Computed values

According to r²SCAN+rVV10, Rb3U2ZrSe6 [C2/m] has a net magnetization of 0.00 μ_B/atom.

According to r2SCAN, Fe₂ThYB₂ [P4mm, no. 99] has a net magnetization of 0.51 μ_B/atom.

According to MS-B86bl, Co5Al [P4/mmm] has a net magnetization of 1.29 μ_B/atom.

At the r²SCAN+rVV10 level, Zn5TeSe4 [I-4m2] shows a net magnetization of 0.00 μ_B/atom.

At the r²SCAN+U level, Pu₂I₅ [C2/c, no. 15] shows a net magnetization of 1.57 μ_B/atom.

At the PBEsol level, Ru2Rh2Co3 [Cm] shows a net magnetization of 0.79 μ_B/atom.

According to r2SCAN, AlFeCu₂ [P4/mmm, no. 123] has a net magnetization of 0.00 μ_B/atom.

According to r²SCAN+rVV10, Pb2TaF9 [P213] has a net magnetization of 0.00 μ_B/atom.